DFT results

DFT-r2SCAN gives YSc3Se6 [P21/m] a me* along b of 0.48 mₑ, an electron eff. mass (17° off the (100) normal) of 0.95 mₑ and an electron mass 17° off the c-axis of 2.1 mₑ.